Computed values

Calculations on AlBa3N3 [P6_3/m, no. 176] with DFT-HSE06 yield a net moment of 0.00 μB/atom.
With DFT-r2SCAN, we obtain for ZnPt5Ge [P4/mmm, no. 123] an electrons per atom (filled shells, Pt 5d) of 9.1, a band centre from the Fermi level (filled shells, Pt 5d) of -3.09 eV, an electrons per atom (filled shells, Zn 3d) of 10, a band centre from the Fermi level (filled shells, Zn 3d) of -6.95 eV, an electrons per atom (filled shells, Ge 4s) of 1.4 and a band centre from the Fermi level (filled shells, Ge 4s) of -9.70 eV.
Calculations on Ba6La2Ga4O15 [Cc] with DFT-r2SCAN yield a hole mass (at 5° from the normal to the bc plane) of 3.5 m_e, a hole mass (at 5° from c) of 6.3 m_e and a hole mass (along b) of 17 m_e.
With DFT-PBEsol, we obtain for CdNiCo2N [P4/mmm, no. 123] (keeping the Co2NiZnN lattice) (remark: without LO-TO splitting) a top optical phonon of 617 cm-1.
With rev-vdW-DF2, we obtain for Re2W2S5Te3 [P3m1, no. 156] a density of states within about 0.4 eV of the Fermi level of 0.354 states/eV per atom.
With HSE06 + SOC, we obtain for electrons in SrTe3O8 [P42/m] a Seebeck coefficient at 600 K (doping 1e+18 per cm³) of -630 μV/K, a Seebeck coefficient at 600 K (doping 1e+19 per cm³) of -432 μV/K, a Seebeck coefficient at 600 K (doping 1e+20 per cm³) of -242 μV/K and a Seebeck coefficient at 600 K (doping 1e+21 per cm³) of -93 μV/K.
Calculations on SnZrCrO6 [P4_2nm, no. 102] with r2SCAN+U yield a calculated least direct gap of 1.03 eV and a calculated band gap with spin-orbit coupling of 0.92 eV.
Calculations on Pt3Nb [Pm-3m, no. 221] (biaxial ε∥ = -0.5%, (001) plane) with DFT-r2SCAN yield a lowest optical phonon at the zone centre (negative if imaginary) of 99.44 cm⁻¹.
With HSE06 + SOC, we obtain for the interface of GaAs0.1875P0.5Sb0.3125 with In0.5Al0.5As0.75P0.25 (substrate: GaAs0.8125Sb0.1875(001)) an electron barrier from the first layer into the second of -0.0952 eV, a hole barrier from the first layer into the second of 0.461 eV, a calculated first layer's gap of 1.36 eV and a calculated second layer's gap of 1.73 eV.
With DFT-r2SCAN, we obtain for Ni7CaSr2B2 [R-3m, no. 166] an elastic constant (C11) of 177 GPa, an elastic constant (C12) of 68.3 GPa, an elastic constant (C13) of 60.8 GPa, an elastic constant (C33) of 175 GPa, an elastic constant (C44) of 41.2 GPa and an elastic constant (C14) of 7.0 GPa.
Calculations on NpKB12 [Fm-3m, no. 225] with DFT-r2SCAN yield a net moment of 0.00 μB/atom.
With DFT-r2SCAN, we obtain for Ga2CaSb2O7 [R32, no. 155] a mean Bader basin volume (Ca) of 13.1 Å³, a mean Bader basin volume (Ga) of 8.7 Å³, a mean Bader basin volume (Sb) of 22.4 Å³ and a mean Bader basin volume (O) of 16.4 Å³.